Simulation summary

BaYb2NiO5 (Immm), -0.75% uniaxial strain along [001] | HSE06 | distance from nickel to the furthest atom in its first coordination sphere 1.869 Å | average transverse strain 0.202 %